Crystal	Symmetry	Case	Theory	Remark	Result
AgNbO3/Ca0.5Pb0.5SnO3 on SrTiO3(001)	-	-	a dielectric-dependent hybrid + spin-orbit coupling	this method failed a lab check: barrier for electrons	electron barrier from the first layer into the second 1.40 eV
TbGa3	P63/mmc	(10-10) surface	r2SCAN	-	surface energy 1.03 J/m²
CoPdP	P4/nmm	-	r2SCAN	-	plasma frequency 2.54 eV; rms Fermi velocity 3.68 ×10⁵ m/s; resistivity times mean free path 32.4 ×10⁻¹⁶ Ω m²; lowest plasma frequency 2.50 eV; highest plasma frequency 2.63 eV; resistivity times mean free path along best axis 32.1 ×10⁻¹⁶ Ω m²
Pnma Sb2Se3(100) on F-43m BP(110)	-	-	r2SCAN+rVV10 with HSE06 band edges	-	valence offset (film less substrate) 0.16 eV; conduction offset (film less substrate) -0.45 eV
MgZr(BO₃)₂	R3̄, #148	temperature: 600 K	r2SCAN	-	frequency below which heat is carried (50%) 101 cm-1; frequency below which heat is carried (90%) 296 cm-1
Cd2TeSe	P3m1	-	r2SCAN+rVV10	-	mean electron mass 0.11 electron masses
Ti₅B₆	Cmmm, #65	-	r2SCAN	-	compliances at 0 K (S11) 1.83 1/TPa; compliances at 0 K (S22) 2.20 1/TPa; compliances at 0 K (S33) 2.58 1/TPa; compliances at 0 K (S12) -0.12 1/TPa; compliances at 0 K (S13) -0.35 1/TPa; compliances at 0 K (S23) -0.54 1/TPa
Pd₂PtNi₃	R3̄m, #166	-	LDA (VWN)	-	net moment 0.51 μB per atom
Zr₂TaC₂	C2/c, #15	-	r2SCAN	-	elastic constant (C46) 24.8 GPa
La₂RuPd	Fm3̄m, #225	-	r2SCAN+SOC	-	density of states within about 0.2 eV of the Fermi level 0.598 states/eV per atom; mean Fermi velocity 3.681 10⁵ m/s
Y₂MgSe₄	Fd3̄m, #227	hole carriers	r2SCAN + spin-orbit coupling	-	Seebeck coefficient at 600 K (doping 1e+18 per cm³) 628 μV/K; Seebeck coefficient at 600 K (doping 1e+19 per cm³) 430 μV/K; Seebeck coefficient at 600 K (doping 1e+20 per cm³) 238 μV/K; Seebeck coefficient at 600 K (doping 1e+21 per cm³) 86 μV/K
BaSrPd₄Ge₂	P6̄m2, #187	-	r2SCAN	-	states at the Fermi level per eV per atom of its element (Ba 5d) 0.46; states at the Fermi level per eV per atom of its element (Sr 4d) 0.32; states at the Fermi level per eV per atom of its element (Pd 4d) 0.29; states at the Fermi level per eV per atom of its element (Ge 4s) 0.039; states at the Fermi level per eV per atom of its element (Ge 4p) 0.70
Sr3PtAl2InGe2	Amm2	on the lattice of Sr3PtAl2InSn2	PBEsol	-	density of states within about 0.2 eV of the Fermi level 0.440 states/eV per atom
SrAg3Co4O12	Im-3	-	r2SCAN+U	-	mean Bader charge (Ag) 1.25 e; mean Bader charge (Sr) 1.61 e; mean Bader charge (Co) 1.61 e; mean Bader charge (O) -0.98 e
HfFe₆Ga₆	Immm, #71	double counting: fixed, kelvin: 600	r2SCAN+DMFT at 600 K with a fixed double counting, paramagnetic	-	paramagnet's gap by DMFT 0.0 eV; paramagnet's largest lasting local moment along one axis by DMFT 1.45 μB; largest instantaneous local moment along one axis by DMFT 2.16 μB
ZnFeAlO₄	Imma, #74	temperature: 600 K	r2SCAN+U	-	cubic forces at classical thermal displacements percent of harmonic 20; four phonon percent of heat carrying phonons scattering 7; tunnelling percent of conductivity 7
SnSiO₄	I4̄, #82	-	PBEsol	without LO-TO splitting	top optical phonon 938 cm⁻¹
SrZrN₂	R3̄m, #166	hole carriers	HSE06 + spin-orbit coupling	-	Seebeck coefficient at 600 K (doping 1e+18 per cm³) 575 μV/K; Seebeck coefficient at 600 K (doping 1e+19 per cm³) 379 μV/K; Seebeck coefficient at 600 K (doping 1e+20 per cm³) 197 μV/K; Seebeck coefficient at 600 K (doping 1e+21 per cm³) 95 μV/K
Mg₅SSe₄	Immm, #71	-	PBEsol	-	elastic Debye temperature 415.8 K; hole mass (harmonic mean over directions) 0.565 m_e
Sr₂ZrO₄	Pbam, #55	Sr vacancy (V_Sr), growth conditions most conducive to defect formation	r2SCAN with HSE06 band edges	-	formation energy with Fermi level in mid gap 0.74 eV
Na₃Bi₂USe₆	C2/m, #12	-	r2SCAN+rVV10	-	electron density of states mass 1.4 m_e; effective density of conduction states at 300 K 4.2e+19 per cm³; distance to the next conduction band of its spin 0.22 eV; hole mass 43 m_e; hole density of states mass 17 m_e; effective density of valence states at 300 K 1.8e+21 per cm³
La₂Ag₂SiZn	P3m1, #156	-	PBEsol	-	elastic constant C33 69.89 GPa; elastic constant C44 2.80 GPa; Drude plasma energy (mean over directions) 3.073 eV; Drude plasma energy (in the basal plane) 3.004 eV; Drude plasma energy (along c) 3.208 eV; resistivity times mean free path, ρλ (mean over directions) 16.38 10⁻¹⁶ Ω m²
Mn₅Co₆In	Cmmm, #65	-	PBEsol	-	spin polarisation near the Fermi level 66.88 %; largest spin moment on one atom 2.962 μB
perovskite KZnF3	Pm-3m	element: F	r2SCAN, harmonic	-	root-mean-square displacement of F along one axis at 298 K by r2SCAN 0.123 Å